DFT results

SrEuAu2Zn4Ge2 (space group Amm2) was studied in HSE06, where its volume of the unit cell equals 414.9 Å³ and its number of formula units Z equals 2.

W2S3Se (space group Cm) was studied in MACE-MPA-0+D3(BJ) (machine-learned potential), where its volume of the unit cell (24 atoms) equals 440.7 Å³ and its volume per atom equals 18.36 Å³.

Ta5V (space group P4/mmm) was studied in r2SCAN, where its volume of the unit cell (Z = 1) equals 103.8 Å³.

Within optB88-vdW, calcite-type manganese(II) carbonate is found to have a volume of the unit cell (hexagonal axes, Z = 6) of 307.5 Å³.

Within BEEF-vdW, CsLaS2O8 (space group P-3m1) is found to have a volume of the unit cell of 250.0 Å³ and a number of atoms in the cell of 12.

TiGe (space group F-43m) was studied in r2SCAN, where its volume of the unit cell equals 197.8 Å³, its number of formula units Z equals 4 and its volume per atom equals 24.72 Å³.

Within PBEsol, CoZn (space group P-6m2) is found to have a volume of the unit cell of 23.23 Å³ and a number of formula units Z of 1.

Within r2SCAN, Sc4N2O3 (space group C2/m) is found to have a volume of the unit cell of 224.9 Å³ and a number of formula units Z of 2.

Within r2SCAN+rVV10, Cs2CuHCl6 (space group P42/mnm) is found to have a volume of the unit cell of 530.8 Å³ and a number of atoms in the cell of 20.

spinel cadmium orthosilicate was studied in SevenNet-l3i5 (machine-learned potential), where its volume of the unit cell (Z = 8) equals 685.6 Å³.

B1 strontium monoselenide was studied in PET-OMat-S (machine-learned potential), where its volume of the unit cell equals 250.6 Å³ and its number of atoms in the cell equals 8.

BaGe2TeSe4 (space group I4122) was studied in r2SCAN+rVV10, where its volume of the unit cell (Z = 8) equals 1971 Å³.

Cr2Ir3 (space group I4/mmm) was studied in r2SCAN, where its volume of the unit cell equals 131.7 Å³, its number of atoms in the cell equals 10 and its volume per atom equals 13.17 Å³.

TiZrBi (space group P4/nmm) was studied in PET-OMat-S (machine-learned potential), where its volume of the unit cell (Z = 2) equals 138.7 Å³ and its volume per atom equals 23.11 Å³.

Within r2SCAN+rVV10+SOC, Ti4Ta4TeSe3 (space group I4mm) is found to have a volume of the unit cell of 463.6 Å³ and a number of formula units Z of 2.

Y3Cu (space group Immm) was studied in r2SCAN, where its volume of the unit cell (8 atoms) equals 216.2 Å³ and its volume per atom equals 27.03 Å³.

Within LDA, Al2PAs (space group R3m) is found to have a volume of the unit cell (hexagonal axes) of 507.5 Å³ and a number of formula units Z of 6.

HfZrC2 (space group P4/mmm) was studied in LDA, where its volume of the unit cell equals 48.96 Å³, its number of formula units Z equals 1 and its volume per atom equals 12.24 Å³.

Within LDA, YRu3B2 (space group P6/mmm) is found to have a volume of the unit cell of 75.40 Å³ and a number of formula units Z of 1.

Sr2Sb (space group I4/mmm) was studied in r2SCAN+rVV10, where its volume of the unit cell (Z = 4) equals 445.1 Å³.

Within optB86b-vdW, gamma-indium(II) selenide (space group R3m) is found to have a volume of the unit cell (hexagonal axes) of 356.4 Å³, a number of atoms in the cell of 12 and a volume per atom of 29.70 Å³.

Within r2SCAN, Ca2GeSe3 (space group P-3m1) is found to have a volume of the unit cell of 150.9 Å³ and a number of formula units Z of 1.

Within MACE-MPA-0 (machine-learned potential), CoPt2Cu3 (space group Cmcm) is found to have a volume of the unit cell (Z = 4) of 317.1 Å³.

Within r2SCAN, ZrBe2As (space group P4/nmm) is found to have a volume of the unit cell of 118.7 Å³ and a number of atoms in the cell of 8.